Calculated properties

DFT-r2SCAN run on CuSi4P3 (space group Cm, monoclinic) finished: unit-cell volume (16 atoms) = 294.4 Å³
r2SCAN+U run on RuCr2O6 (space group P4_2/mnm, tetragonal) finished: unit-cell volume = 179.3 Å³, number of formula units Z = 2
DFT-HSE06 run on Ti4W (space group C2/m, monoclinic) finished: unit-cell volume (Z = 2) = 167.7 Å³
DFT-PBEsol run on AlPO4 (space group P6_3mc, hexagonal) finished: unit-cell volume (Z = 2) = 212.1 Å³
DFT-PBE run on InCl (space group P2_1/m, monoclinic) finished: unit-cell volume = 125.4 Å³, number of atoms in the cell = 4
DFT-r2SCAN run on ordered Mg0.75Zn0.25Te (space group P-43m, cubic) finished: unit-cell volume (8 atoms) = 259.7 Å³
DFT-r2SCAN run on ordered Hf0.5Ti0.5O2 (space group P2/c, monoclinic) finished: unit-cell volume = 132.7 Å³, number of atoms in the cell = 12, volume per atom = 11.06 Å³
DFT-PBEsol run on TaLiO3 (space group Fd-3m, cubic) finished: unit-cell volume (80 atoms) = 1097 Å³
DFT-r2SCAN run on In4PN2Sb (space group I-4) finished: unit-cell volume (Z = 2) = 348.1 Å³
DFT-r2SCAN run on C-type InP3O9 (space group Cc, monoclinic) finished: unit-cell volume = 2072 Å³, number of formula units Z = 12
DFT-PBEsol run on ordered Al0.625In0.125Ga0.25Sb0.25As0.75 (space group Pm, monoclinic) finished: unit-cell volume = 399.2 Å³, number of atoms in the cell = 16, volume per atom = 24.95 Å³
DFT-PBEsol run on CsInCdBr6 (space group P312) finished: unit-cell volume (9 atoms) = 345.3 Å³
PET-MAD-S 1.6 (machine-learned potential) run on Co4AsP3Te4 (space group Cm, monoclinic) finished: unit-cell volume = 418.1 Å³, number of formula units Z = 2, volume per atom = 17.42 Å³
PET-OMat-S (machine-learned potential) run on Co2Mn (space group P-3m1, trigonal) finished: unit-cell volume = 30.67 Å³, number of formula units Z = 1
r2SCAN+rVV10 run on NiZnLa2S6 (space group P4/mnc, tetragonal) finished: unit-cell volume (Z = 2) = 394.8 Å³
DFT-HSE06 run on Cd3Mg2S5 (space group I-4m2, tetragonal) finished: unit-cell volume = 486.4 Å³, number of formula units Z = 2
rev-vdW-DF2 run on Ti5Hg3Br10 (space group P2_1/m, monoclinic) finished: unit-cell volume = 882.0 Å³, number of formula units Z = 2
DFT-r2SCAN run on Ga2CuRh (space group Fm-3m, cubic) finished: unit-cell volume (Z = 4) = 214.9 Å³
optPBE-vdW run on Ga3Ba2Si (space group P-6m2, hexagonal) finished: unit-cell volume = 170.7 Å³, number of atoms in the cell = 6, volume per atom = 28.45 Å³
DFT-PBE run on AlSc3O6 (space group R3, rhombohedral) finished: unit-cell volume (hexagonal axes) = 330.9 Å³, number of formula units Z = 3, volume per atom = 11.03 Å³
PW91 run on rocksalt BiSc finished: unit-cell volume = 218.2 Å³, number of formula units Z = 4
DFT-PBEsol run on CoBiTe (space group Pmn21) finished: unit-cell volume (6 atoms) = 129.4 Å³, volume per atom = 21.57 Å³
DFT-PBEsol run on Nb3N4 (space group Amm2) finished: unit-cell volume = 143.8 Å³, number of atoms in the cell = 14, volume per atom = 10.27 Å³
DFT-r2SCAN run on Ni3Co3NbTa (space group Amm2, orthorhombic) finished: unit-cell volume = 191.6 Å³, number of formula units Z = 2, volume per atom = 11.97 Å³
SevenNet-0 (machine-learned potential) run on ordered CaAl0.5Ga0.5N (space group P4mm, tetragonal) finished: unit-cell volume (6 atoms) = 95.63 Å³
DFT (LDA) run on w-BN finished: unit-cell volume = 23.04 Å³, number of atoms in the cell = 4, volume per atom = 5.760 Å³
MACE-MPA-0 (machine-learned potential) run on ZnSmSi (space group P4/nmm, tetragonal) finished: unit-cell volume = 119.9 Å³, number of atoms in the cell = 6
PET-MAD-S 1.6 (machine-learned potential) run on PdF3 (space group P321) finished: unit-cell volume (12 atoms) = 172.9 Å³
DFT-PBEsol run on CuCd2 (space group Fm-3m) finished: unit-cell volume (12 atoms) = 233.4 Å³
DFT-r2SCAN run on IrCu3Zn (space group P21/m) finished: unit-cell volume (10 atoms) = 125.3 Å³
MACE-MPA-0 (machine-learned potential) run on KCl3 (space group P-1, triclinic) finished: unit-cell volume = 289.2 Å³, number of atoms in the cell = 8
DFT-PBEsol run on GeSi5 (space group P3m1, trigonal) finished: unit-cell volume (12 atoms) = 245.2 Å³